First-principles data

monoclinic Ca4RhBi (C2/c)
functional: r2SCAN meta-GGA
intraband plasma frequency: 1.85 eV
v_F,rms: 3.27 ×10⁵ m/s
λ × ρ_0: 49.8 ×10⁻¹⁶ Ω m²
ω_p,min: 1.43 eV
plasma frequency along the direction where it is highest: 2.16 eV
ρλ along the most favorable axis: 37.4 ×10⁻¹⁶ Ω m²

BaMg4Zn2 (Cmmm)
functional: r2SCAN meta-GGA
intraband plasma frequency: 5.49 eV
v_F,rms: 7.05 ×10⁵ m/s
λ × ρ_0: 12.2 ×10⁻¹⁶ Ω m²
ω_p,min: 4.83 eV
plasma frequency along the direction where it is highest: 5.92 eV
ρλ along the most favorable axis: 10.4 ×10⁻¹⁶ Ω m²

tetragonal SrCuAs2 (I4/mmm)
functional: r2SCAN meta-GGA
intraband plasma frequency: 4.74 eV
v_F,rms: 5.79 ×10⁵ m/s
λ × ρ_0: 15.6 ×10⁻¹⁶ Ω m²
ω_p,min: 1.09 eV
plasma frequency along the direction where it is highest: 5.75 eV
ρλ along the most favorable axis: 10.9 ×10⁻¹⁶ Ω m²

monoclinic LaTa2O6 (C2/m)
functional: r2SCAN meta-GGA
intraband plasma frequency: 2.38 eV
v_F,rms: 6.90 ×10⁵ m/s
λ × ρ_0: 60.2 ×10⁻¹⁶ Ω m²
ω_p,min: 0.05 eV
plasma frequency along the direction where it is highest: 4.06 eV
ρλ along the most favorable axis: 20.7 ×10⁻¹⁶ Ω m²

tetragonal La2PdCu3Zn4 (P-4m2)
functional: r2SCAN meta-GGA
intraband plasma frequency: 3.97 eV
v_F,rms: 4.18 ×10⁵ m/s
λ × ρ_0: 14.3 ×10⁻¹⁶ Ω m²
ω_p,min: 3.11 eV
plasma frequency along the direction where it is highest: 4.34 eV
ρλ along the most favorable axis: 11.7 ×10⁻¹⁶ Ω m²

cubic ThPt4Ge12 (Im-3)
functional: r2SCAN meta-GGA
intraband plasma frequency: 3.42 eV
v_F,rms: 4.49 ×10⁵ m/s
λ × ρ_0: 21.8 ×10⁻¹⁶ Ω m²

CaScZn4 (F-43m)
functional: r2SCAN meta-GGA
intraband plasma frequency: 4.85 eV
v_F,rms: 6.06 ×10⁵ m/s
λ × ρ_0: 13.0 ×10⁻¹⁶ Ω m²

monoclinic Ba3Sr2Au4 (C2/m)
functional: r2SCAN meta-GGA
intraband plasma frequency: 2.55 eV
v_F,rms: 3.90 ×10⁵ m/s
λ × ρ_0: 31.7 ×10⁻¹⁶ Ω m²
ω_p,min: 2.41 eV
plasma frequency along the direction where it is highest: 2.73 eV
ρλ along the most favorable axis: 29.0 ×10⁻¹⁶ Ω m²

TiNb2AlB8 (P6/mmm)
functional: r2SCAN meta-GGA
intraband plasma frequency: 5.17 eV
v_F,rms: 6.51 ×10⁵ m/s
λ × ρ_0: 13.0 ×10⁻¹⁶ Ω m²
ω_p,min: 4.90 eV
plasma frequency along the direction where it is highest: 5.30 eV
ρλ along the most favorable axis: 12.2 ×10⁻¹⁶ Ω m²

MgAgAs-type YAuPb
functional: r2SCAN meta-GGA
intraband plasma frequency: 0.33 eV
v_F,rms: 2.20 ×10⁵ m/s

orthorhombic Mg5Ag6Sn (Cmmm)
functional: r2SCAN meta-GGA
intraband plasma frequency: 6.14 eV
v_F,rms: 11.1 ×10⁵ m/s
λ × ρ_0: 15.0 ×10⁻¹⁶ Ω m²
ω_p,min: 5.53 eV
plasma frequency along the direction where it is highest: 6.81 eV
ρλ along the most favorable axis: 12.1 ×10⁻¹⁶ Ω m²

tetragonal Ca2YPt4Ge3 (P-4m2)
functional: r2SCAN meta-GGA
intraband plasma frequency: 3.53 eV
v_F,rms: 4.71 ×10⁵ m/s
λ × ρ_0: 19.2 ×10⁻¹⁶ Ω m²
ω_p,min: 2.98 eV
plasma frequency along the direction where it is highest: 3.78 eV
ρλ along the most favorable axis: 16.4 ×10⁻¹⁶ Ω m²

orthorhombic CuSbSe (Pnma)
functional: r2SCAN meta-GGA
intraband plasma frequency: 0.33 eV
v_F,rms: 2.42 ×10⁵ m/s
ω_p,min: 0.24 eV
plasma frequency along the direction where it is highest: 0.41 eV
ρλ along the most favorable axis: 811 ×10⁻¹⁶ Ω m²

tetragonal SrMg2Pd2 (I4/mmm)
functional: r2SCAN meta-GGA
intraband plasma frequency: 5.15 eV
v_F,rms: 8.09 ×10⁵ m/s
λ × ρ_0: 15.7 ×10⁻¹⁶ Ω m²
ω_p,min: 4.92 eV
plasma frequency along the direction where it is highest: 5.60 eV
ρλ along the most favorable axis: 13.8 ×10⁻¹⁶ Ω m²

In2Ga3 (R-3m)
functional: r2SCAN meta-GGA
intraband plasma frequency: 8.21 eV
v_F,rms: 11.9 ×10⁵ m/s
λ × ρ_0: 8.98 ×10⁻¹⁶ Ω m²
ω_p,min: 7.46 eV
plasma frequency along the direction where it is highest: 8.56 eV
ρλ along the most favorable axis: 8.39 ×10⁻¹⁶ Ω m²

tetragonal CaRu4B4 (P42/n)
functional: r2SCAN meta-GGA
intraband plasma frequency: 2.22 eV
v_F,rms: 1.71 ×10⁵ m/s
λ × ρ_0: 19.0 ×10⁻¹⁶ Ω m²
ω_p,min: 1.98 eV
plasma frequency along the direction where it is highest: 2.62 eV
ρλ along the most favorable axis: 14.9 ×10⁻¹⁶ Ω m²

tetragonal Fe2Co2NiIrAl2 (P-4m2)
functional: r2SCAN meta-GGA
intraband plasma frequency: 5.08 eV
v_F,rms: 5.60 ×10⁵ m/s
λ × ρ_0: 14.3 ×10⁻¹⁶ Ω m²
ω_p,min: 4.64 eV
plasma frequency along the direction where it is highest: 5.28 eV
ρλ along the most favorable axis: 13.6 ×10⁻¹⁶ Ω m²

orthorhombic Ta6Mo5Cr (Immm)
functional: r2SCAN meta-GGA
intraband plasma frequency: 4.68 eV
v_F,rms: 5.11 ×10⁵ m/s
λ × ρ_0: 12.3 ×10⁻¹⁶ Ω m²
ω_p,min: 4.33 eV
plasma frequency along the direction where it is highest: 5.06 eV
ρλ along the most favorable axis: 10.9 ×10⁻¹⁶ Ω m²

orthorhombic Mg7Ag5In (Imm2)
functional: r2SCAN meta-GGA
intraband plasma frequency: 4.27 eV
v_F,rms: 7.65 ×10⁵ m/s
λ × ρ_0: 22.3 ×10⁻¹⁶ Ω m²
ω_p,min: 3.96 eV
plasma frequency along the direction where it is highest: 4.65 eV
ρλ along the most favorable axis: 19.3 ×10⁻¹⁶ Ω m²

orthorhombic La3Se2S (Immm)
functional: r2SCAN+rVV10
intraband plasma frequency: 4.95 eV
v_F,rms: 6.55 ×10⁵ m/s
λ × ρ_0: 14.1 ×10⁻¹⁶ Ω m²
ω_p,min: 4.36 eV
plasma frequency along the direction where it is highest: 5.52 eV
ρλ along the most favorable axis: 12.1 ×10⁻¹⁶ Ω m²

orthorhombic Tm3Ru (Pnma)
functional: r2SCAN meta-GGA
intraband plasma frequency: 1.89 eV
v_F,rms: 2.56 ×10⁵ m/s
λ × ρ_0: 37.6 ×10⁻¹⁶ Ω m²
ω_p,min: 1.69 eV
plasma frequency along the direction where it is highest: 2.14 eV
ρλ along the most favorable axis: 30.6 ×10⁻¹⁶ Ω m²

monoclinic LaHfNbN3 (P21/m)
functional: r2SCAN meta-GGA
intraband plasma frequency: 2.55 eV
v_F,rms: 3.25 ×10⁵ m/s
λ × ρ_0: 25.5 ×10⁻¹⁶ Ω m²
ω_p,min: 1.83 eV
plasma frequency along the direction where it is highest: 3.18 eV
ρλ along the most favorable axis: 16.3 ×10⁻¹⁶ Ω m²

hexagonal Cs6Ag2O (P63mc)
functional: r2SCAN meta-GGA
intraband plasma frequency: 1.44 eV
v_F,rms: 2.89 ×10⁵ m/s
λ × ρ_0: 71.4 ×10⁻¹⁶ Ω m²
ω_p,min: 1.25 eV
plasma frequency along the direction where it is highest: 1.53 eV
ρλ along the most favorable axis: 67.1 ×10⁻¹⁶ Ω m²

tetragonal Y2HfPt2 (P4/mbm)
functional: r2SCAN meta-GGA
intraband plasma frequency: 3.19 eV
v_F,rms: 3.32 ×10⁵ m/s
λ × ρ_0: 18.0 ×10⁻¹⁶ Ω m²
ω_p,min: 3.02 eV
plasma frequency along the direction where it is highest: 3.27 eV
ρλ along the most favorable axis: 17.9 ×10⁻¹⁶ Ω m²